According to r2SCAN meta-GGA, cubic BaYFe4O7 has a cell volume of 722.3 Å³, a number of atoms in the cell of 52 and a volume per atom of 13.89 Å³. According to GGA-PBE, YInSc2Ga2N6 (C2) has a cell volume of 284.3 Å³ and a number of atoms in the cell of 24.